First-principles data

Cu₂MnHfS₄ (space group I4̄2m) was studied in r2SCAN meta-GGA, where its volume of the unit cell (Z = 2) equals 323.0 Å³. SnGe (space group F4̄3m) was studied in r2SCAN meta-GGA, where its volume of the unit cell (8 atoms) equals 230.1 Å³. Within r2SCAN meta-GGA, CaNp₂B₆ (space group Cmmm) is found to have a volume of the unit cell of 214.0 Å³ and a number of formula units Z of 2. Ca2PdAu (space group Fm-3m) was studied in r2SCAN meta-GGA, where its volume of the unit cell equals 361.1 Å³, its number of atoms in the cell equals 16 and its volume per atom equals 22.57 Å³. HfSnO4 (space group P21/c) was studied in PET-OMAD-S (machine-learned potential), where its volume of the unit cell (12 atoms) equals 147.6 Å³. Within r2SCAN+SOC, ScGa (space group Pnma) is found to have a volume of the unit cell of 158.6 Å³ and a number of atoms in the cell of 8. Within LAK, Ga5AlP6 (space group P3m1) is found to have a volume of the unit cell of 251.4 Å³, a number of formula units Z of 1 and a volume per atom of 20.95 Å³. Nb2CrIr9 (space group P4/mmm) was studied in r2SCAN meta-GGA, where its volume of the unit cell equals 174.1 Å³ and its number of atoms in the cell equals 12. Zr₄FeCoAs₂ (space group Pm) was studied in r2SCAN meta-GGA, where its volume of the unit cell equals 143.0 Å³ and its number of atoms in the cell equals 8. Within rigid-ion Morse (force field), Sr₂SnTiO₆ (space group P4/mmm) is found to have a volume of the unit cell of 127.8 Å³ and a number of formula units Z of 1. CaHgGe (space group P6₃/mmc) was studied in PET-MAD-S 1.6 (machine-learned potential), where its volume of the unit cell equals 146.3 Å³ and its number of atoms in the cell equals 6. Within r2SCAN+U, CuFeSc₂O₆ (space group Pbam) is found to have a volume of the unit cell (Z = 2) of 219.2 Å³. HfTiGe₂O₈ (space group P1̄) was studied in DFT (PBEsol), where its volume of the unit cell (12 atoms) equals 124.4 Å³. Na₂MgGeO₄ (space group Pmm2) was studied in MACE-MPA-0 (machine-learned potential), where its volume of the unit cell equals 86.92 Å³ and its number of atoms in the cell equals 8. MnFe3B (space group Pm-3m) was studied in r2SCAN meta-GGA, where its volume of the unit cell (Z = 1) equals 59.90 Å³. Within DFT (PBE), CdZnTe2 (space group R3m) is found to have a volume of the unit cell (hexagonal axes) of 393.8 Å³ and a number of atoms in the cell of 12. HfTiZr₂O₈ (space group C222) was studied in SevenNet-0 (machine-learned potential), where its volume of the unit cell equals 335.1 Å³ and its number of atoms in the cell equals 24. silver (space group R3̄m) was studied in r2SCAN meta-GGA, where its volume of the unit cell (hexagonal axes) equals 155.9 Å³, its number of atoms in the cell equals 9 and its volume per atom equals 17.32 Å³. Within r2SCAN meta-GGA, VCr₃Al₅ (space group Imm2) (remark: doubtful) is found to have a volume of the unit cell of 266.0 Å³ and a number of formula units Z of 2. Within r2SCAN+D3(BJ)-ATM, Sc₇InN₈ (space group C2/m) is found to have a volume of the unit cell of 366.4 Å³, a number of formula units Z of 2 and a volume per atom of 11.45 Å³. Within r2SCAN+rVV10, CoGa2Se3 (space group P63/mmc) is found to have a volume of the unit cell of 256.4 Å³ and a number of formula units Z of 2. YNi₂Si₂ (space group I4/mmm) was studied in MACE-MPA-0 (machine-learned potential), where its volume of the unit cell (10 atoms) equals 152.2 Å³. rock-salt hafnium carbide was studied in DFT (PBE), where its volume of the unit cell equals 100.4 Å³, its number of atoms in the cell equals 8 and its volume per atom equals 12.54 Å³. Within DFT (PBEsol), GeC₃ (space group Imm2) is found to have a volume of the unit cell (16 atoms) of 137.5 Å³ and a volume per atom of 8.594 Å³.